Calculated properties

Q: What does r²SCAN + spin-orbit coupling give for mobile holes (h⁺) in strontium borohydride (Pbcn)?
A: The thermopower at 600 K for a doping level of 1e+18 cm⁻³ is 698 μV K⁻¹, the thermopower at 600 K for a doping level of 1e+19 cm⁻³ is 500 μV K⁻¹, the thermopower at 600 K for a doping level of 1e+20 cm⁻³ is 308 μV K⁻¹ and the thermopower at 600 K for a doping level of 1e+21 cm⁻³ is 143 μV K⁻¹.

Task: estimate the HSE06 + spin-orbit coupling result for holes in Sr3CaS4 (Cmmm).
Answer: thermopower at 600 K for a doping level of 1e+18 cm⁻³ 647 μV K⁻¹, thermopower at 600 K for a doping level of 1e+19 cm⁻³ 450 μV K⁻¹, thermopower at 600 K for a doping level of 1e+20 cm⁻³ 261 μV K⁻¹ and thermopower at 600 K for a doping level of 1e+21 cm⁻³ 114 μV K⁻¹

Task: estimate the HSE06 + spin-orbit coupling result for electrons in In2Te5 (C2/m).
Answer: thermopower at 600 K for a doping level of 1e+18 cm⁻³ -525 μV K⁻¹, thermopower at 600 K for a doping level of 1e+19 cm⁻³ -330 μV K⁻¹, thermopower at 600 K for a doping level of 1e+20 cm⁻³ -158 μV K⁻¹ and thermopower at 600 K for a doping level of 1e+21 cm⁻³ -51 μV K⁻¹

Q: What does r²SCAN + spin-orbit coupling give for holes in Ca2CdAs2 (Cmc21)?
A: The thermopower at 600 K for a doping level of 1e+18 cm⁻³ is 550 μV K⁻¹, the thermopower at 600 K for a doping level of 1e+19 cm⁻³ is 356 μV K⁻¹, the thermopower at 600 K for a doping level of 1e+20 cm⁻³ is 184 μV K⁻¹ and the thermopower at 600 K for a doping level of 1e+21 cm⁻³ is 81 μV K⁻¹.

Q: What does HSE06 + spin-orbit coupling give for holes in CaSb2O4 (C2/m)?
A: The thermopower at 600 K for a doping level of 1e+18 cm⁻³ is 643 μV K⁻¹, the thermopower at 600 K for a doping level of 1e+19 cm⁻³ is 445 μV K⁻¹, the thermopower at 600 K for a doping level of 1e+20 cm⁻³ is 250 μV K⁻¹ and the thermopower at 600 K for a doping level of 1e+21 cm⁻³ is 95 μV K⁻¹.

Task: estimate the r²SCAN + spin-orbit coupling result for mobile holes (h⁺) in BGaH$_3$NaO$_{10}$P$_2$ (C2/c) (remark: The holes are so heavy that they may hop rather than move in bands, which the calculation assumes).
Answer: thermopower at 600 K for a doping level of 1e+18 cm⁻³ 844 μV K⁻¹, thermopower at 600 K for a doping level of 1e+19 cm⁻³ 646 μV K⁻¹, thermopower at 600 K for a doping level of 1e+20 cm⁻³ 447 μV K⁻¹ and thermopower at 600 K for a doping level of 1e+21 cm⁻³ 250 μV K⁻¹

Task: estimate the hybrid DFT (HSE06) result for conduction electrons in AuO$_6$Sm$_3$ (P$\bar{1}$).
Answer: thermopower at 600 K for a doping level of 1e+18 cm⁻³ -692 μV K⁻¹, thermopower at 600 K for a doping level of 1e+19 cm⁻³ -493 μV K⁻¹, thermopower at 600 K for a doping level of 1e+20 cm⁻³ -295 μV K⁻¹ and thermopower at 600 K for a doping level of 1e+21 cm⁻³ -102 μV K⁻¹

Task: estimate the HSE06 + spin-orbit coupling result for conduction electrons in As$_3$Ca$_3$Ga (Pnma).
Answer: thermopower at 600 K for a doping level of 1e+18 cm⁻³ -544 μV K⁻¹, thermopower at 600 K for a doping level of 1e+19 cm⁻³ -347 μV K⁻¹, thermopower at 600 K for a doping level of 1e+20 cm⁻³ -157 μV K⁻¹ and thermopower at 600 K for a doping level of 1e+21 cm⁻³ -32 μV K⁻¹

Q: What does HSE06 + spin-orbit coupling give for mobile holes (h⁺) in La$_3$O$_7$Sb (Cmcm)?
A: The thermopower at 600 K for a doping level of 1e+18 cm⁻³ is 710 μV K⁻¹, the thermopower at 600 K for a doping level of 1e+19 cm⁻³ is 512 μV K⁻¹, the thermopower at 600 K for a doping level of 1e+20 cm⁻³ is 315 μV K⁻¹ and the thermopower at 600 K for a doping level of 1e+21 cm⁻³ is 131 μV K⁻¹.

Q: What does HSE06 + spin-orbit coupling give for mobile holes (h⁺) in Ba$_2$S$_6$TiZr (R$\bar{3}$m)?
A: The thermopower at 600 K for a doping level of 1e+18 cm⁻³ is 594 μV K⁻¹, the thermopower at 600 K for a doping level of 1e+19 cm⁻³ is 412 μV K⁻¹, the thermopower at 600 K for a doping level of 1e+20 cm⁻³ is 240 μV K⁻¹ and the thermopower at 600 K for a doping level of 1e+21 cm⁻³ is 120 μV K⁻¹.

Q: What does HSE06 + spin-orbit coupling give for conduction electrons in S$_4$SnSr$_2$ (Ama2)?
A: The thermopower at 600 K for a doping level of 1e+18 cm⁻³ is -490 μV K⁻¹, the thermopower at 600 K for a doping level of 1e+19 cm⁻³ is -295 μV K⁻¹, the thermopower at 600 K for a doping level of 1e+20 cm⁻³ is -128 μV K⁻¹ and the thermopower at 600 K for a doping level of 1e+21 cm⁻³ is -44 μV K⁻¹.

Q: What does HSE06 + spin-orbit coupling give for conduction electrons in Al$_2$PSb (P$\bar{4}$m2)?
A: The thermopower at 600 K for a doping level of 1e+18 cm⁻³ is -478 μV K⁻¹, the thermopower at 600 K for a doping level of 1e+19 cm⁻³ is -284 μV K⁻¹ and the thermopower at 600 K for a doping level of 1e+20 cm⁻³ is -118 μV K⁻¹.

Q: What does HSE06 + spin-orbit coupling give for holes in ThGeS (I4/mmm)?
A: The thermopower at 600 K for a doping level of 1e+18 cm⁻³ is 55 μV K⁻¹, the thermopower at 600 K for a doping level of 1e+19 cm⁻³ is 54 μV K⁻¹ and the thermopower at 600 K for a doping level of 1e+20 cm⁻³ is 50 μV K⁻¹.

Q: What does HSE06 + spin-orbit coupling give for mobile holes (h⁺) in CaNb$_2$O$_{11}$P$_2$ (C2/c)?
A: The thermopower at 600 K for a doping level of 1e+18 cm⁻³ is 739 μV K⁻¹, the thermopower at 600 K for a doping level of 1e+19 cm⁻³ is 541 μV K⁻¹, the thermopower at 600 K for a doping level of 1e+20 cm⁻³ is 344 μV K⁻¹ and the thermopower at 600 K for a doping level of 1e+21 cm⁻³ is 158 μV K⁻¹.

Q: What does HSE06 + spin-orbit coupling give for conduction electrons in chalcopyrite silver aluminum selenide?
A: The thermopower at 600 K for a doping level of 1e+18 cm⁻³ is -357 μV K⁻¹, the thermopower at 600 K for a doping level of 1e+19 cm⁻³ is -172 μV K⁻¹ and the thermopower at 600 K for a doping level of 1e+20 cm⁻³ is -53 μV K⁻¹.

Q: What does HSE06 + spin-orbit coupling give for mobile holes (h⁺) in AsCoHf (Pnma)?
A: The thermopower at 600 K for a doping level of 1e+18 cm⁻³ is -47 μV K⁻¹, the thermopower at 600 K for a doping level of 1e+19 cm⁻³ is -45 μV K⁻¹, the thermopower at 600 K for a doping level of 1e+20 cm⁻³ is -29 μV K⁻¹ and the thermopower at 600 K for a doping level of 1e+21 cm⁻³ is 78 μV K⁻¹.

Q: What does r²SCAN + spin-orbit coupling give for electrons in Sr-åkermanite (Sr2MgSi2O7) (P-421m)?
A: The thermopower at 600 K for a doping level of 1e+18 cm⁻³ is -483 μV K⁻¹, the thermopower at 600 K for a doping level of 1e+19 cm⁻³ is -288 μV K⁻¹ and the thermopower at 600 K for a doping level of 1e+20 cm⁻³ is -117 μV K⁻¹.

Q: What does HSE06 + spin-orbit coupling give for mobile holes (h⁺) in AgInMg$_2$Te$_4$ (I$\bar{4}$2m)?
A: The thermopower at 600 K for a doping level of 1e+18 cm⁻³ is 598 μV K⁻¹, the thermopower at 600 K for a doping level of 1e+19 cm⁻³ is 400 μV K⁻¹, the thermopower at 600 K for a doping level of 1e+20 cm⁻³ is 212 μV K⁻¹ and the thermopower at 600 K for a doping level of 1e+21 cm⁻³ is 76 μV K⁻¹.

Q: What does HSE06 + spin-orbit coupling give for electrons in TaRuP (Pnma)?
A: The thermopower at 600 K for a doping level of 1e+18 cm⁻³ is -4 μV K⁻¹, the thermopower at 600 K for a doping level of 1e+19 cm⁻³ is -4 μV K⁻¹, the thermopower at 600 K for a doping level of 1e+20 cm⁻³ is -4 μV K⁻¹ and the thermopower at 600 K for a doping level of 1e+21 cm⁻³ is -6 μV K⁻¹.

Q: What does HSE06 + spin-orbit coupling give for holes in wurtzite BP (P63mc)?
A: The thermopower at 600 K for a doping level of 1e+18 cm⁻³ is 532 μV K⁻¹, the thermopower at 600 K for a doping level of 1e+19 cm⁻³ is 336 μV K⁻¹ and the thermopower at 600 K for a doping level of 1e+20 cm⁻³ is 155 μV K⁻¹.

Task: estimate the HSE06 + spin-orbit coupling result for conduction electrons in sodium tellurite (P2$_1$/c).
Answer: thermopower at 600 K for a doping level of 1e+18 cm⁻³ -666 μV K⁻¹, thermopower at 600 K for a doping level of 1e+19 cm⁻³ -468 μV K⁻¹, thermopower at 600 K for a doping level of 1e+20 cm⁻³ -273 μV K⁻¹ and thermopower at 600 K for a doping level of 1e+21 cm⁻³ -102 μV K⁻¹

Q: What does HSE06 + spin-orbit coupling give for mobile holes (h⁺) in O$_6$Se$_2$Ti (P2$_1$/c)?
A: The thermopower at 600 K for a doping level of 1e+18 cm⁻³ is 824 μV K⁻¹, the thermopower at 600 K for a doping level of 1e+19 cm⁻³ is 626 μV K⁻¹, the thermopower at 600 K for a doping level of 1e+20 cm⁻³ is 428 μV K⁻¹ and the thermopower at 600 K for a doping level of 1e+21 cm⁻³ is 233 μV K⁻¹.

Task: estimate the r²SCAN + spin-orbit coupling result for mobile holes (h⁺) in CaF$_8$Mg$_2$Zn (Cmmm).
Answer: thermopower at 600 K for a doping level of 1e+18 cm⁻³ 865 μV K⁻¹, thermopower at 600 K for a doping level of 1e+19 cm⁻³ 666 μV K⁻¹, thermopower at 600 K for a doping level of 1e+20 cm⁻³ 468 μV K⁻¹ and thermopower at 600 K for a doping level of 1e+21 cm⁻³ 270 μV K⁻¹

Task: estimate the r²SCAN + spin-orbit coupling result for electrons in KNaTeO3·3H2O (P31c).
Answer: thermopower at 600 K for a doping level of 1e+18 cm⁻³ -714 μV K⁻¹, thermopower at 600 K for a doping level of 1e+19 cm⁻³ -516 μV K⁻¹, thermopower at 600 K for a doping level of 1e+20 cm⁻³ -318 μV K⁻¹ and thermopower at 600 K for a doping level of 1e+21 cm⁻³ -123 μV K⁻¹

Q: What does r²SCAN + spin-orbit coupling give for mobile holes (h⁺) in lithium hydrogen tartrate (P2$_1$) (remark: The holes are so heavy that they may hop rather than move in bands, which the calculation assumes)?
A: The thermopower at 600 K for a doping level of 1e+18 cm⁻³ is 829 μV K⁻¹, the thermopower at 600 K for a doping level of 1e+19 cm⁻³ is 630 μV K⁻¹, the thermopower at 600 K for a doping level of 1e+20 cm⁻³ is 432 μV K⁻¹ and the thermopower at 600 K for a doping level of 1e+21 cm⁻³ is 230 μV K⁻¹.

Task: estimate the HSE06 + spin-orbit coupling result for mobile holes (h⁺) in Ba$_3$Bi$_2$O$_6$ (P$\bar{1}$) (remark: The holes are so heavy that they may hop rather than move in bands, which the calculation assumes).
Answer: thermopower at 600 K for a doping level of 1e+18 cm⁻³ 704 μV K⁻¹, thermopower at 600 K for a doping level of 1e+19 cm⁻³ 506 μV K⁻¹, thermopower at 600 K for a doping level of 1e+20 cm⁻³ 307 μV K⁻¹ and thermopower at 600 K for a doping level of 1e+21 cm⁻³ 108 μV K⁻¹

Q: What does HSE06 + spin-orbit coupling give for conduction electrons in cesium aluminum molybdate (P$\bar{3}$m1)?
A: The thermopower at 600 K for a doping level of 1e+18 cm⁻³ is -810 μV K⁻¹, the thermopower at 600 K for a doping level of 1e+19 cm⁻³ is -612 μV K⁻¹, the thermopower at 600 K for a doping level of 1e+20 cm⁻³ is -413 μV K⁻¹ and the thermopower at 600 K for a doping level of 1e+21 cm⁻³ is -216 μV K⁻¹.

Q: What does HSE06 + spin-orbit coupling give for electrons in YAlTiO5 (Pbam)?
A: The thermopower at 600 K for a doping level of 1e+18 cm⁻³ is -645 μV K⁻¹, the thermopower at 600 K for a doping level of 1e+19 cm⁻³ is -447 μV K⁻¹, the thermopower at 600 K for a doping level of 1e+20 cm⁻³ is -254 μV K⁻¹ and the thermopower at 600 K for a doping level of 1e+21 cm⁻³ is -92 μV K⁻¹.

Task: estimate the r²SCAN + spin-orbit coupling result for conduction electrons in BeCu$_2$GeS$_4$ (I$\bar{4}$2m) (remark: The undoped crystal's own electrons and holes change the coefficient by 10 μV/K or more up to 10¹⁸ per cm³ at 600 K and up to 10¹⁹ at 900 K, and the second set's often at heavier doping and lower temperature too. Those values hang on the gap, and on giving electrons and holes the same relaxation time. r2SCAN usually makes a gap too narrow. HSE06 gives these bands a gap of 1.53 eV).
Answer: thermopower at 600 K for a doping level of 1e+18 cm⁻³ -562 μV K⁻¹, thermopower at 600 K for a doping level of 1e+19 cm⁻³ -380 μV K⁻¹, thermopower at 600 K for a doping level of 1e+20 cm⁻³ -197 μV K⁻¹ and thermopower at 600 K for a doping level of 1e+21 cm⁻³ -66 μV K⁻¹

Task: estimate the r²SCAN+U + spin-orbit coupling result for conduction electrons in F$_6$NiSr (R$\bar{3}$m).
Answer: thermopower at 600 K for a doping level of 1e+18 cm⁻³ -876 μV K⁻¹, thermopower at 600 K for a doping level of 1e+19 cm⁻³ -678 μV K⁻¹, thermopower at 600 K for a doping level of 1e+20 cm⁻³ -479 μV K⁻¹ and thermopower at 600 K for a doping level of 1e+21 cm⁻³ -279 μV K⁻¹

Task: estimate the r²SCAN + spin-orbit coupling result for electrons in YAB (YAl3(BO3)4) (R32).
Answer: thermopower at 600 K for a doping level of 1e+18 cm⁻³ -772 μV K⁻¹, thermopower at 600 K for a doping level of 1e+19 cm⁻³ -574 μV K⁻¹, thermopower at 600 K for a doping level of 1e+20 cm⁻³ -375 μV K⁻¹ and thermopower at 600 K for a doping level of 1e+21 cm⁻³ -174 μV K⁻¹

Task: estimate the hybrid DFT (HSE06) result for mobile holes (h⁺) in S$_9$Sb$_8$Se$_3$ (P$\bar{1}$).
Answer: thermopower at 600 K for a doping level of 1e+18 cm⁻³ 676 μV K⁻¹, thermopower at 600 K for a doping level of 1e+19 cm⁻³ 478 μV K⁻¹, thermopower at 600 K for a doping level of 1e+20 cm⁻³ 282 μV K⁻¹ and thermopower at 600 K for a doping level of 1e+21 cm⁻³ 108 μV K⁻¹